Calculated properties

In2Si2O7 (indium pyrosilicate) [C2/m] by r²SCAN -> unit cell volume (Z = 2) 263.7 Å³
In3Al3P5Sb [P3m1] by r²SCAN -> volume of the unit cell (12 atoms) 292.3 Å³
NbMo3 [Fm-3m] by PET-OMat-S (machine-learned potential) -> conventional cell volume 261.3 Å³, number of atoms in the cell 16
LiMgH3 [Pnma] by HSE06 -> cell volume 184.4 Å³, number of atoms in the cell 20
Pb2MoO5 [I4mm] by vdW-DF-C09 -> volume of the unit cell (16 atoms) 274.7 Å³
InTe [C2/m] by r²SCAN+rVV10 -> cell volume 557.3 Å³, number of atoms in the cell 16
MnZrO3 [R-3] by PBE -> volume of the unit cell (hexagonal axes) 373.3 Å³, number of atoms in the cell 30, volume per atom 12.44 Å³
RbBH4 (rubidium tetrahydridoborate) [Pnma] by r²SCAN -> cell volume V 331.4 Å³, number of atoms in the cell 24, volume per atom 13.81 Å³
CdV2O5 [Pmmn] by PBE+U -> unit-cell volume (Z = 2) 212.2 Å³
Co2P5O15 [P2/c] by r²SCAN+U -> conventional cell volume 531.5 Å³, number of atoms in the cell 44, volume per atom 12.08 Å³
diamond cubic elemental tin by PET-OMat-S (machine-learned potential) -> volume of the unit cell (8 atoms) 294.6 Å³
Mg5Pt6Zn [Cmmm] by r²SCAN -> unit-cell volume 364.8 Å³, number of atoms in the cell 24
InS [R-3m] by r²SCAN -> volume of the conventional unit cell (hexagonal axes) 285.2 Å³, number of formula units Z 6
Si3GeTe4I4 [P1] by rVV10 -> volume of the conventional unit cell 431.2 Å³, number of formula units Z 1
In3GaAl4N6P2 [Cm] by r²SCAN -> unit cell volume 462.9 Å³, number of formula units Z 2, volume per atom 14.47 Å³
LuScAsTe [R3m] by PBEsol -> cell volume (hexagonal axes, Z = 3) 278.3 Å³
SrMoO3 (strontium molybdenum trioxide) [P2_1/m] by r²SCAN+U -> unit-cell volume (Z = 4) 256.8 Å³
KIrS2 [P-3m1] by MS1 -> unit cell volume (4 atoms) 81.75 Å³
La2Cu2SbP [P-6m2] by r²SCAN -> conventional cell volume 135.0 Å³, number of atoms in the cell 6, volume per atom 22.50 Å³
(HF)4(ClF) [P2_1] by r²SCAN+D4 -> cell volume (20 atoms) 217.6 Å³, volume per atom 10.88 Å³
Pt3Sn2 [Cmcm] by r²SCAN -> cell volume 378.4 Å³, number of atoms in the cell 20, volume per atom 18.92 Å³
Ti4Fe [I4/m] by MACE-MPA-0 (machine-learned potential) -> unit cell volume (10 atoms) 152.8 Å³
LaCoGe [Pnma] by r²SCAN -> volume of the unit cell (Z = 4) 236.0 Å³, volume per atom 19.67 Å³
MnB4 [Pnnm] by r²SCAN -> volume of the conventional unit cell 72.00 Å³, number of atoms in the cell 10
ordered In0.5Al1.5O3 [R3] by SevenNet-0+D3(BJ) (machine-learned potential) -> conventional cell volume (hexagonal axes) 285.6 Å³, number of atoms in the cell 30
RbSnH [P2_1/m] by r²SCAN+rVV10 -> unit cell volume (6 atoms) 178.4 Å³
Sc2AlN3 [P-3m1] by PET-OMat-S (machine-learned potential) -> unit cell volume (Z = 1) 63.00 Å³
BaLa2O4 [Cmcm] by HSE12s -> unit-cell volume (Z = 4) 509.2 Å³
CuBe [P2_13] by r²SCAN -> cell volume 78.24 Å³, number of atoms in the cell 8
TaNb2Si5Ge [P1] by PET-OMAD-S (machine-learned potential) -> unit cell volume (9 atoms) 131.5 Å³
Ca8La8Mn7Fe8GeO48 [P1] by r²SCAN+U -> volume of the conventional unit cell 904.8 Å³, number of formula units Z 1
Sc2InAlN4 [C2/m] by PBEsol -> volume of the unit cell 173.0 Å³, number of atoms in the cell 16, volume per atom 10.81 Å³